Calculated properties

compound & symmetry & theory & volume of the unit cell [Å³] & number of atoms in the cell \\
\hline
Fr2AsOCl4F & I4mm, #107 & DFT-PBEsol & 512.7 & 18 \\